Computed values

- tetragonal MnCo3Ir12 (#123): r2SCAN magnetisation μ_0M 0.005 T, Fermi-level spin polarization 13 %
- rhombohedral Li(O2)4 (#166): r2SCAN magnetisation μ_0M 0.32 T, Fermi-level spin polarization -100 %
- SrZnF6 (P-1): r2SCAN magnetisation μ_0M 0.22 T
- rhombohedral Sc3AlCrN5 (#160): r2SCAN magnetisation μ_0M 0.00 T, energy gain of the FM state over the most stable alternative spin configuration -119 meV per magnetic atom
- Sr2TiF7 (P21/c): r2SCAN+U magnetisation μ_0M 0.087 T
- tetragonal V2MnRu5 (#139): r2SCAN magnetisation μ_0M 0.33 T, Fermi-level spin polarization -14 %
- orthorhombic ScV6Ga6 (#71): r2SCAN magnetisation μ_0M 0.072 T, Fermi-level spin polarization -8 %
- YbCd3O4 (Cmmm): r2SCAN magnetisation μ_0M 0.045 T, Fermi-level spin polarization -90 %
- CuTa2F12 (P-1): r2SCAN+U+rVV10 magnetisation μ_0M 0.060 T
- rhombohedral Na4NpTa3N8 (#166): r2SCAN magnetisation μ_0M 0.12 T, Fermi-level spin polarization 100 %
- orthorhombic Pd13Au3 (#38): r2SCAN magnetisation μ_0M 0.19 T, Fermi-level spin polarization -61 %
- Fe2Co2Al7 (C2/m): r2SCAN magnetisation μ_0M 0.40 T, Fermi-level spin polarization 22 %
- monoclinic Cs2NpCl4F2 (#12): r2SCAN+rVV10 magnetisation μ_0M 0.13 T
- Rb3Y2NpTe6 (C2/m): r2SCAN+rVV10 magnetisation μ_0M 0.10 T
- NiInS2 (Cc): r2SCAN magnetisation μ_0M 0.14 T, Fermi-level spin polarization -98 %
- orthorhombic CoIr3 (#59): r2SCAN magnetisation μ_0M 0.63 T, Fermi-level spin polarization -16 %
- monoclinic La8CoNi2Rh (#10): r2SCAN magnetisation μ_0M 0.013 T, Fermi-level spin polarization 12 %
- monoclinic C14H19N2O2 (#9): r2SCAN+rVV10 magnetisation μ_0M 0.036 T
- monoclinic CuReCl6 (#12): r2SCAN+rVV10 magnetisation μ_0M 0.12 T, Fermi-level spin polarization 100 %
- triclinic C16H20NiO10 (#2): r2SCAN+rVV10 magnetisation μ_0M 0.059 T
- Ti3Rh2Pd (P4/mmm): r2SCAN magnetisation μ_0M 0.22 T, Fermi-level spin polarization 25 %
- tetragonal Ni11Ge2Te4 (#99): r2SCAN+rVV10 magnetisation μ_0M 0.018 T, Fermi-level spin polarization -2 %
- Y-type hexaferrite BaZnFe6O11: r2SCAN+U magnetisation μ_0M 0.53 T [expt.: saturation magnetisation = 0.285 T (Y-type hexagonal ferrite, 293 K)]
- LiMn3(HSeO3)6(SeO3)2 (R-3): r2SCAN+U magnetisation μ_0M 0.26 T
- orthorhombic Mn4Rh2As3 (#38): r2SCAN magnetisation μ_0M 0.73 T, Fermi-level spin polarization -24 %
- orthorhombic EuLuCuS3 (#63): r2SCAN magnetisation μ_0M 0.66 T
- rhombohedral Sc4Co2NiGa (#166): r2SCAN magnetisation μ_0M 0.16 T, Fermi-level spin polarization 0.0 %
- Hf4MnFe3 (P4/mmm): r2SCAN magnetisation μ_0M 0.13 T, Fermi-level spin polarization -40 %
- Y2NiP (Amm2): r2SCAN magnetisation μ_0M 0.024 T, Fermi-level spin polarization 28 %
- tetragonal ScZrZn2 (#123): r2SCAN magnetisation μ_0M 0.071 T, Fermi-level spin polarization -39 %
- tetragonal La5Ni2Au (#140): r2SCAN magnetisation μ_0M 0.071 T, Fermi-level spin polarization -4 %
- monoclinic UTiSe4 (#10): r2SCAN+rVV10 magnetisation μ_0M 0.15 T, Fermi-level spin polarization 100 %